Simulation summary

r2SCAN gives SnAs2O4 (space group P21/c, no. 14) (T = 300 K) a median free path (heat carriers) of 11 nm, a median speed (heat carriers) of 1.7 km/s and a median lifetime (heat carriers) of 6.4 ps.
r2SCAN predicts that Al2GaIn2P5 (space group I-4m2, no. 119) has a hole mass (harmonic mean over directions) of 0.278 m_e.
r2SCAN predicts that CoNi2Si (space group P21/m, no. 11) has a states at the Fermi level of 0.77 per eV per atom.
r2SCAN gives Ti2Hf2N3 (space group C2/m, no. 12) a density of states within about 0.2 eV of the Fermi level of 0.421 states/eV per atom.
r2SCAN predicts that Rh3Sc3Ge2Si (space group P-62m, no. 189) has a reflectance (450 nm) of 46 %, a reflectance (550 nm) of 43 %, a reflectance (633 nm) of 48 % and a reflectance (650 nm) of 49 %.
r2SCAN gives RuHg2Mg2O6 (space group C2/m, no. 12) a sizes of spin moments (with spin-orbit coupling, Ru) of 1.04 μB.
r2SCAN gives AuCu3Pd4 (space group Pmma, no. 51) an interband ε2 (0.5 eV) of 44, an interband ε2 (0.75 eV) of 49, an interband ε2 (1 eV) of 39, an interband ε2 (1.25 eV) of 32, an interband ε2 (1.5 eV) of 25 and an interband ε2 (2 eV) of 17.
r2SCAN+rVV10 gives NpK3Br6 (space group P21/c, no. 14) an energy above hull of 39 meV/atom, a cohesive energy of 3.62 eV/atom, a density of 3.89 g/cm³ and a formation energy with spin-orbit coupling of -1.936 eV/atom.
r2SCAN predicts that GaFe2CrC (space group P4/mmm, no. 123) has a calculated band gap of 0.00 eV.
SevenNet-0 (machine-learned potential) predicts that Li2Rb2SeTe (space group P4mm, no. 99) has a bulk modulus of 16 GPa.
r2SCAN predicts that Pt2CoAl3 (space group P4/mmm) has a lowest optical phonon at the zone centre (negative if imaginary) of 52.43 cm⁻¹.
r2SCAN+rVV10 gives Tc2MoTi (space group Fm-3m, no. 225) an energy of formation of -0.40 eV/atom.
r2SCAN gives Sr5CaMg6 (space group Immm) a volume of 36.0 Å³/atom.
r2SCAN predicts that Ti4LaSr3N8 (space group Pmm2, no. 25) has a net moment of 0.00 μB/atom.
r2SCAN predicts that RhCoMn6 (space group P4/mmm, no. 123) has a states at the Fermi level per eV per atom of its element (Mn 3d) of 0.40, a states at the Fermi level per eV per atom of its element (Co 3d) of 0.46 and a states at the Fermi level per eV per atom of its element (Rh 4d) of 0.23.
r2SCAN+D3(BJ) predicts that Zn3Be3S5Se (space group P3m1, no. 156) (remark: doubtful: it includes the strain energy of another functional's geometry) has an energy of formation of -1.04 eV/atom.